Simulation summary

| Formula | Space group | Theory | Remark | Result |
|---|---|---|---|---|
| AlNiHf₆Sb | I4cm | DFT-r2SCAN | - | total magnetic moment 0.00 μB/formula unit |
| Ga₁₇Ca₁₈SbSe₁₈S₂₇ | P3m1 | vdW-DF-cx | - | net moment 0.00 μB per formula unit |
| ScLiSi | P-62m | DFT-PBE | - | net magnetic moment 0.00 μB per formula unit |
| NiRhBa₂ | R3m | DFT-PBEsol | - | magnetic moment per formula unit 0.48 μB |
| NiFe₃Y₂ | R-3m | DFT-r2SCAN | - | magnetic moment per formula unit 6.3 μB |
| AuY₃O | Pnma | r2SCAN+rVV10 | - | magnetic moment 0.00 μB/formula unit |
| Ti2V2C3 | C2/m | DFT-r2SCAN | - | net magnetic moment 0.00 μB per formula unit |
| PtIrSc₂ | P4/mmm | DFT-r2SCAN | - | magnetic moment 0.00 μB/formula unit |
| GaCu₃Dy₄ | R-3m | DFT-r2SCAN | 4f moments left out | magnetic moment 0.00 μB/formula unit |
| SrMgIn6 | Fm-3m | DFT-r2SCAN | - | net magnetic moment 0.00 μB/formula unit |
| Sn₂VS₃Te₂Se | Cm | MS0 | another spin order may be lower | net moment 1.24 μB/formula unit |
| VIrSi | F-43m | DFT-r2SCAN | - | net moment 0.00 μB/formula unit |